Crystal	Space group	Case	Theory	Remark	Result
Cu2Ga2TeSe3	C2	(11-1) surface, ending in Cu over GaSe2, from the bulk band edges	DFT (r2SCAN)	-	surface EA 4.40 eV
ordered AgGaTe0.5Se1.5	C2, no. 5	-	derived from AMSET without the carriers' screening of phonons (r2SCAN's bands fitted to HSE06's, with spin-orbit coupling), and from the phonons' Boltzmann equation (r2SCAN)	-	figure of merit zT at 600 K and optimal hole doping, with κl scaled from its 300 K value 0.75
LiHg2BSe4	I-4, no. 82	-3% equibiaxial strain in (001)	DFT (r2SCAN)	-	lowest q = 0 optical phonon frequency ν_opt (minus sign if imaginary) 27.29 cm⁻¹
Ti6Bi2As	P-62m, no. 189	-	DFT (r2SCAN)	-	hyperbolic spectral bandwidth Δ(ħω) 0.00 eV; mean imaginary dielectric constant ε₂ due to interband transitions at wavelengths of 800 to 2500 nm 39
CuGaS2(110) (I-42d) with a Na3PaF8(110) (I4/mmm) overlayer	-	-	r2SCAN+rVV10	-	work of separation per unit area 0.468 J/m^2; closest atomic contact across the interface 1.98 Å; interface dipole (ID) -1.95 eV
Ba2FeSnO6	Fm-3m, no. 225	-	r2SCAN+U	-	ratio of absorption cross-section to particle volume for a small sphere suspended in water at wavelengths of 400 to 700 nm 8.5 μm²/μm³; ratio of absorption cross-section to particle volume for a small sphere suspended in water at wavelengths of 700 to 1350 nm 21 μm²/μm³
Bi4In2S9	P-3c1, no. 165	-	r2SCAN+SOC	-	r2SCAN band gap with spin-orbit coupling 0.62 eV
K2Al(IO3)6	R-3	-	DFT (r2SCAN)	-	absolute value of eQV_zz/h at the aluminum nucleus 0.422 MHz; highest NQR transition frequency for Al 0.127 MHz; electric field gradient Vzz at I -52.2 ×10²¹ V/m²; asymmetry parameter η of the I EFG tensor 0.24; absolute value of eQV_zz/h at the iodine nucleus 868 MHz; highest NQR transition frequency for I 257 MHz
ScZr5P6	C2/m, no. 12	-	DFT (r2SCAN)	-	B0 135 GPa
Ga6P2As3Sb	P-4m2, no. 115	-	DFT (PBEsol)	-	E_f -0.29 eV per atom
Ru2NiSi	P4/mmm, no. 123	-	DFT (r2SCAN)	-	E_f -0.33 eV per atom
PdSi/GaAs(001)	-	-	r2SCAN with HSE06 band edges	this method failed a lab check: a barrier's change between two contacts on one III–V crystal; this method failed a lab check: a barrier's change between two nitrides or other such compounds on Si or Ge	electron Schottky barrier 0.731 eV; hole Schottky barrier 0.494 eV